At the r²SCAN level, Li6MoO6 (R-3, rhombohedral) shows a volume of the unit cell (hexagonal axes, Z = 3) of 362.1 Å³. At the r²SCANh level, orthorhombic Co2Si shows a volume of the unit cell of 127.3 Å³ and a number of formula units Z of 4. At the HSEsol level, Na4Li7Cu3SnTe9 (C2221, orthorhombic) shows a volume of the unit cell (96 atoms) of 2365 Å³. According to r²SCAN, PbGeTeO6 (P312, trigonal) has a volume of the unit cell of 123.6 Å³ and a number of formula units Z of 1. At the HSE06 level, PtRh3 (Pm-3m, cubic) shows a volume of the unit cell (4 atoms) of 55.57 Å³. According to r²SCAN+SOC, MoP (Cmcm, orthorhombic) has a volume of the unit cell of 112.0 Å³, a number of atoms in the cell of 8 and a volume per atom of 14.00 Å³. At the SevenNet-l3i5 (machine-learned potential) level, YScTi2O7 (C2, monoclinic) shows a volume of the unit cell of 313.0 Å³ and a number of formula units Z of 2. According to r²SCAN, RuVO4 (Cc, monoclinic) has a volume of the unit cell of 246.5 Å³ and a number of atoms in the cell of 24. At the HSE06+D3(BJ) level, TiSn2S6 (R-3, rhombohedral) shows a volume of the unit cell (hexagonal axes) of 561.5 Å³ and a number of formula units Z of 3. According to revTPSS, Zr2Co (I4/mcm, tetragonal) has a volume of the unit cell (12 atoms) of 214.6 Å³. According to PET-OMat-S (machine-learned potential), LaCoSi2 (Cmcm, orthorhombic) has a volume of the unit cell (Z = 4) of 287.8 Å³. According to r²SCAN, CaAs2O6 (P-31m, trigonal) has a volume of the unit cell of 103.4 Å³ and a number of formula units Z of 1. According to r²SCAN+rVV10, GaO(NH2) (P2, monoclinic) has a volume of the unit cell (Z = 1) of 42.00 Å³. According to HSE06, BiSF (P63mc, hexagonal) has a volume of the unit cell of 133.1 Å³, a number of atoms in the cell of 6 and a volume per atom of 22.18 Å³. At the PBEsol level, PtS (P42/mmc, tetragonal) shows a volume of the unit cell (4 atoms) of 73.23 Å³. At the PET-OMat-S (machine-learned potential) level, TaNi2Si2 (I4/mmm) shows a volume of the unit cell of 128.8 Å³, a number of formula units Z of 2 and a volume per atom of 12.88 Å³. According to PBEsol, Co2PdPt (P21/m, monoclinic) has a volume of the unit cell of 103.3 Å³ and a number of atoms in the cell of 8. According to r²SCAN, MgInGaO4 (Imma, orthorhombic) has a volume of the unit cell (28 atoms) of 315.8 Å³ and a volume per atom of 11.28 Å³. According to PBEsol, YCuSi (P4/nmm) has a volume of the unit cell (Z = 2) of 107.3 Å³. At the r²SCAN level, LiBS2 (I-42d, tetragonal) shows a volume of the unit cell of 236.2 Å³, a number of formula units Z of 4 and a volume per atom of 14.76 Å³. At the r²SCAN+SOC level, Ti3O (R-3c) shows a volume of the unit cell (hexagonal axes) of 326.1 Å³ and a number of atoms in the cell of 24. At the HSE06 level, PbHgSTe (I-4m2) shows a volume of the unit cell of 443.6 Å³, a number of formula units Z of 4 and a volume per atom of 27.73 Å³. At the r²SCAN level, half-Heusler YPdBi (F-43m) shows a volume of the unit cell (Z = 4) of 299.0 Å³. At the r²SCAN level, perovskite RbMnF3 shows a volume of the unit cell (5 atoms) of 75.90 Å³. According to PET-OMat-S (machine-learned potential), ScPdAg (I4mm, tetragonal) has a volume of the unit cell of 108.6 Å³ and a number of formula units Z of 2. At the r²SCAN level, ScZr2AgN (P4/mmm) shows a volume of the unit cell (Z = 1) of 87.80 Å³ and a volume per atom of 17.56 Å³. According to r²SCAN, LaLuAl2O6 (Pm, monoclinic) has a volume of the unit cell of 120.9 Å³, a number of formula units Z of 1 and a volume per atom of 12.09 Å³. According to HISS, HfTa2W8 (C2/m) has a volume of the unit cell of 361.7 Å³, a number of formula units Z of 2 and a volume per atom of 16.44 Å³. According to PBE, Ga4AlP2Sb3 (R3m) has a volume of the unit cell (hexagonal axes) of 803.1 Å³, a number of formula units Z of 3 and a volume per atom of 26.77 Å³. According to PBEsol, LaRuNAs (P4/nmm) has a volume of the unit cell (8 atoms) of 135.5 Å³. At the optB88-vdW level, Sb (Pm-3m, cubic) shows a volume of the unit cell of 30.41 Å³, a number of atoms in the cell of 1 and a volume per atom of 30.41 Å³. At the PBE level, ZrS2 (P42/nmc, tetragonal) shows a volume of the unit cell of 124.8 Å³ and a number of atoms in the cell of 6.